Crystal & Space group & Theory & Number of 3p electrons per potassium atom in filled states & VBM-referenced center of mass of the occupied K 3p partial DOS [eV] & Number of 5d electrons per lanthanum atom in filled states & Number of 4f electrons per lanthanum atom in filled states & VBM-referenced center of mass of the occupied La 4f partial DOS [eV] & Number of 5d electrons per praseodymium atom in filled states \\
\hline
K3La2PrS6 & C2/m, monoclinic & r2SCAN+rVV10 & 6.0 & -12.41 & 1.7 & 0.2 & -0.58 & 1.8 \\